N,N,N′,N′,1,1-hexamethylsilanediamine at 280 °C
functional: B3LYP-D3(BJ)
reaction energy on the oxide surface: -0.85 eV

K2CrBr4 [C2/m]
functional: r2SCAN+rVV10
E_f: -1.5 eV/atom

Na₂InAlTe₄ [I-4]
functional: r2SCAN meta-GGA
modulus of rigidity (G): 7.1 GPa
tensile modulus: 19.2 GPa

YZrSb [I4/mmm]
functional: PET-OMat
temperature derivative of pressure at constant volume and 300 K from a machine-learned interatomic potential: 2.59 MPa/K

Li₃Mn₄Ni₄Ge₄ [P-43m], double counting: fixed, kelvin: 600
functional: PBEsol+DMFT at 600 K with a fixed double counting, paramagnetic
computed paramagnetic-phase band gap from dynamical mean-field theory: 0.0 eV
largest persistent on-site moment along one axis in the paramagnetic DMFT solution: 3.5 Bohr magnetons
largest single-axis instantaneous local moment from dynamical mean-field theory: 3.67 Bohr magnetons

Cs₂LiLuI₆ [Fm-3m]
functional: r2SCAN meta-GGA
average volume per atom: 42 A^3/atom

LiTlRe₂O₈ [P-3]
functional: r2SCAN+rVV10
density: 6.27 g/cm^3
decomposition energy ΔE_d (compound minus competing phases): 18 meV per atom
cohesive energy (E_coh): 5.37 eV/atom

In3Al2GaN6 [P31m]
functional: AM05
harmonic mean of the directional hole effective masses: 0.361 m_e

zincblende ZnS
functional: HSE06 hybrid DFT
magnetization M: 0.0 μB per atom

Ca₂CrNbO₆ [P2₁/c]
functional: r2SCAN meta-GGA
largest atomic magnetic moment: 2.35 Bohr magnetons
magnetization: 0.00 T
min(E_non-FM) − E_FM: -18 meV per magnetic atom

KTaTe₂ [P-6m2]
functional: r2SCAN meta-GGA
electron band mass: 0.76 m_e

WPo3O9 [P-3]
functional: r2SCAN+rVV10
density: 9.04 g/cm^3
decomposition energy ΔE_d (compound minus competing phases): 85 meV per atom
cohesive energy (E_coh): 4.62 eV/atom